DFT results

r2SCAN gives CuBTe2 in I-42d a net magnetic moment of 0.00 μB per formula unit.

r²SCAN+rVV10 predicts that trigonal nickel tungsten sulfide (NiW2S6) in #164 has a net moment per formula unit of 0.00 μB.

r2SCAN predicts that CaMgRh2O5 in P63/mmc has a magnetic moment of 0.00 μB/formula unit.

r²SCANh predicts that TiMn2 Laves phase (remark: in its own antiferromagnetic order) has a magnetic moment of 0.00 μB per formula unit.

r²SCAN+rVV10 predicts that monoclinic AlB2P3O12 in #9 has a net moment of 0.00 μB/formula unit.

r²SCANh gives triclinic LiAg7B24O40 in #1 a total moment μ_tot of 0.00 μB per formula unit.

HSE06 predicts that monoclinic CuGa(SO4)2 in #12 has a total spin moment of 0.00 μB per formula unit.

r2SCAN gives tetragonal Ba2CaO2Br2 in #139 a magnetic moment per formula unit of 0.00 μB.

r2SCAN predicts that monoclinic GdSiS3 in #14 (remark: the magnetic order is undecided) has a total magnetic moment per formula unit of 0.00 μ_B.

PBE predicts that tetragonal lead titanium niobium oxide (Pb2TiNbO6) in #123 has a magnetic moment of 0.10 μB/formula unit.

r²SCAN+rVV10 predicts that Mg3Ga2As4 in P-3m1 has a total magnetic moment per formula unit of 0.00 μ_B.

r2SCAN gives tetragonal potassium chloride (KCl3) in #123 a magnetic moment of 0.00 μB per formula unit.

PBEsol predicts that Ni5Ag3 in Pmm2 (remark: another spin order may be lower) has a magnetic moment per formula unit of 2.20 μB.

PBE gives spessartine garnet Mn3Al2Si3O12 (remark: in its own antiferromagnetic order) a total spin moment of 0.00 μB/formula unit.

PBE gives tetragonal Ba-Ni-Au-Al compound BaNiAuAl2 in #129 a magnetic moment of 0.00 μB/formula unit.

r2SCAN gives rhombohedral calcium vanadium oxide (CaVO2) in #166 a net magnetic moment of 0.00 μB/formula unit.

r²SCAN+rVV10 gives Y2ON in I41/amd a net moment per formula unit of 0.00 μB.

optPBE-vdW predicts that tetragonal Ti-Co-Cu compound Ti3Co2Cu in #123 has a net moment per formula unit of 1.29 μB.

r²SCAN+rVV10 gives RbLiSn2 in C2/c a net magnetic moment of 0.00 μB per formula unit.

r2SCAN predicts that Mn3FeNi6 in Cm (remark: the magnetic order is undecided) has a net magnetic moment of 0.00 μB/formula unit.

r²SCAN+U predicts that orthorhombic V2O3(OH) in #26 has a magnetic moment of 3.00 μB/formula unit.

r²SCAN+rVV10 predicts that trigonal chromium thorium ruthenium oxide (CrThRuO6) in #163 has a magnetic moment of 0.00 μB/formula unit.

r2SCAN predicts that trigonal iron aluminum oxide (Fe2AlO6) in #150 (remark: the magnetic order is undecided) has a magnetic moment of 1.00 μB per formula unit.

r2SCAN predicts that SrPdB2O5 in C2 has a net moment of 0.00 μB/formula unit.